Calculated properties

## monoclinic Li2WO4·H2O [#9]
r2SCAN results
unit-cell volume (40 atoms): 492.4 Å³
volume per atom: 12.31 Å³

## tetragonal Rb2MoI4Br2 [#139]
r²SCAN+rVV10 results
unit-cell volume (Z = 2): 663.9 Å³
volume per atom: 36.88 Å³

## Sn4CdS3Se2 [I4mm]
PBEsol results
unit-cell volume: 480.1 Å³
number of atoms in the cell: 20
volume per atom: 24.00 Å³

## Rb3SeO4F [P-43m]
HSE06 results
unit-cell volume: 195.5 Å³
number of atoms in the cell: 9

## 3R-WS2 [#160]
r²SCAN+D4 results
unit-cell volume (hexagonal axes, 9 atoms): 164.1 Å³

## ZnIn4Sb4S [R3m]
HISS results
unit-cell volume (hexagonal axes, Z = 3): 952.5 Å³

## 2H-SnS2 [P-3m1]
PBEsol+D3(BJ) results
unit-cell volume: 63.41 Å³
number of atoms in the cell: 3
volume per atom: 21.14 Å³

## orthorhombic Sn2F3I [#63]
r2SCAN results
unit-cell volume: 553.3 Å³
number of atoms in the cell: 24

## rhombohedral Ta2W2Mo [#166]
r²SCAN+SOC results
unit-cell volume (hexagonal axes, 15 atoms): 247.9 Å³
volume per atom: 16.53 Å³

## monoclinic ZnAs2 [#14]
PBE results
unit-cell volume: 580.1 Å³
number of formula units Z: 8
volume per atom: 24.17 Å³

## trigonal PbSi11 [#156]
GFN1-xTB (tight binding) results
unit-cell volume (12 atoms): 280.3 Å³

## trigonal HfTa3C2N2 [#156]
MACE-MPA-0 (machine-learned potential) results
unit-cell volume (8 atoms): 91.10 Å³

## C15 ZrV2
PBE results
unit-cell volume: 397.4 Å³
number of atoms in the cell: 24

## tetragonal MnFe3 [#123]
PBE results
unit-cell volume (Z = 1): 44.89 Å³

## rhombohedral Mg2AuCu3 [#166]
mBEEF results
unit-cell volume (hexagonal axes): 267.9 Å³
number of formula units Z: 3

## monoclinic ScZn11Si [#12]
r2SCAN results
unit-cell volume: 384.0 Å³
number of formula units Z: 2

## Se2Cl2 [P2/c]
r²SCAN+D4 results
unit-cell volume: 238.0 Å³
number of atoms in the cell: 8

## tetragonal Ta2Rh2In [#139]
PBEsol results
unit-cell volume (Z = 2): 165.9 Å³

## LiLa2TaS4O2 [P1]
BLYP results
unit-cell volume (Z = 1): 216.5 Å³
volume per atom: 21.65 Å³

## ThCr2Si2-type KNi2Se2
PBE results
unit-cell volume (Z = 2): 205.7 Å³
volume per atom: 20.57 Å³

## ScTaO4 [P21]
PBEsol results
unit-cell volume: 129.7 Å³
number of formula units Z: 2
volume per atom: 10.81 Å³

## tetragonal Mo2CoB2 [#127]
r2SCAN results
unit-cell volume: 103.1 Å³
number of formula units Z: 2

## monoclinic Ga5AlSb6 [#8]
PET-MAD-S 1.6 (machine-learned potential) results
unit-cell volume (Z = 2): 696.4 Å³
volume per atom: 29.02 Å³

## Ag [Fm-3m]
r2SCAN results
unit-cell volume: 69.26 Å³
number of atoms in the cell: 4